First-principles data

formula & symmetry & case & method & remark & result \\
\hline
B2 AuMg & - & ε$_{biax}$ = +2.25% in the (001) plane & SOGGA & - & lowest optical phonon at the zone centre (negative if imaginary) 204.7 cm⁻¹ \\
GaAl6Sb3As4 & C2/m & - & r²SCAN & - & lowest optical phonon at the zone centre (negative if imaginary) 38.74 cm⁻¹ \\
ordered Mg$_{0.5}$Cd$_{0.5}$MoN$_2$ & P$\bar{3}$m1 & - & PET-OMat-S (machine-learned potential) & - & lowest optical phonon at the zone centre (negative if imaginary) 56.24 cm⁻¹ \\
TiRh$_2$Ge$_2$ & I4/mmm & - & PET-OMat-S (machine-learned potential) & - & lowest optical phonon at the zone centre (negative if imaginary) 54.79 cm⁻¹ \\
BaSi$_2$ & P6/mmm & ε$_{biax}$ = -2% in the (11$\bar{2}$0) plane & r²SCAN & - & lowest optical phonon at the zone centre (negative if imaginary) -55.77 cm⁻¹ \\
AlNbO4 & F-43m & - & r²SCAN & - & lowest optical phonon at the zone centre (negative if imaginary) 43.21 cm⁻¹ \\
Cd$_3$Se$_2$Te & Imm2 & - & r²SCAN & - & lowest optical phonon at the zone centre (negative if imaginary) 37.85 cm⁻¹; mean lattice thermal conductivity at 300 K 4.947 W/(m K); mean lattice thermal conductivity at 300 K with a single isotope of each element 5.014 W/(m K) \\
CaYCuGa & F$\bar{4}$3m & - & r²SCAN & - & lowest optical phonon at the zone centre (negative if imaginary) 72.71 cm⁻¹ \\
MgPbF$_6$ & Fm$\bar{3}$m & - & GGA-PBEsol & - & lowest optical phonon at the zone centre (negative if imaginary) -53.65 cm⁻¹; mean electronic relative permittivity 2.152; long-wavelength refractive index (mean over directions) 1.467; birefringence (extraordinary less ordinary index) 0.000 \\
Sc$_5$C$_3$N & P6$_3$mc & - & SOGGA & doubtful: differences from other cells or methods may come from unequal k-meshes, smearings or other settings & lowest optical phonon at the zone centre (negative if imaginary) 34.23 cm⁻¹ \\
Ga$_2$Al$_5$As$_2$Sb$_5$ & R3m & uniaxial strain ∥ [0001]: +2.4%, transverse dimensions constant & GGA-PBEsol & - & lowest optical phonon at the zone centre (negative if imaginary) 28.80 cm⁻¹ \\
MgSbTe$_2$Br & C2/m & - & r²SCAN & - & lowest optical phonon at the zone centre (negative if imaginary) 39.42 cm⁻¹ \\
CaYAuAg & F$\bar{4}$3m & - & GGA-PBEsol & - & lowest optical phonon at the zone centre (negative if imaginary) 58.64 cm⁻¹; electron-phonon coupling constant λ 0.400; electrons' mean free path at 300 K 6.624 nm \\
V2Ru & I4/mmm & - & DFT-LDA & - & lowest optical phonon at the zone centre (negative if imaginary) 201.5 cm⁻¹ \\
MgScInSi & Pmmm & - & HSE & - & lowest optical phonon at the zone centre (negative if imaginary) 125.0 cm⁻¹ \\
ordered Hf$_{2.5}$Zr$_{0.5}$GaN & Amm2 & fixed ZrV$_5$Ga$_2$N$_2$ cell & GGA-PBEsol & - & lowest optical phonon at the zone centre (negative if imaginary) 98.84 cm⁻¹ \\
ordered Hf$_{0.5}$Zr$_{0.5}$Al & Amm2 & - & PET-OMAD-S (machine-learned potential) & - & lowest optical phonon at the zone centre (negative if imaginary) 114.7 cm⁻¹ \\
LaMgPS & R$\bar{3}$m & - & GGA-PBEsol & - & lowest optical phonon at the zone centre (negative if imaginary) 68.63 cm⁻¹ \\
Ti$_2$WIn & P4/mmm & uniaxial strain ∥ [110]: +3%, transverse dimensions constant & HSE & - & lowest optical phonon at the zone centre (negative if imaginary) 108.6 cm⁻¹ \\
Cs$_2$SnP$_2$ & Ibam & - & r²SCAN & - & lowest optical phonon at the zone centre (negative if imaginary) 37.27 cm⁻¹; mean electronic relative permittivity 5.258; long-wavelength refractive index (mean over directions) 2.293 \\
Ag$_2$ZnIn & Cmmm & - & GGA-PBEsol & - & lowest optical phonon at the zone centre (negative if imaginary) 24.49 cm⁻¹ \\
ZrPd$_2$ & I4/mmm & - & GGA-PBEsol & - & lowest optical phonon at the zone centre (negative if imaginary) 133.7 cm⁻¹ \\
LaScGa$_2$ & P4/mmm & uniaxial strain ∥ [001]: +1%, transverse dimensions constant & HSE & - & lowest optical phonon at the zone centre (negative if imaginary) 83.89 cm⁻¹ \\
Rb$_2$SrSnS$_4$ & I$\bar{4}$2m & - & r²SCAN & - & lowest optical phonon at the zone centre (negative if imaginary) 56.69 cm⁻¹; mean electronic relative permittivity 4.024; long-wavelength refractive index (mean over directions) 2.006; birefringence (extraordinary less ordinary index) 0.079 \\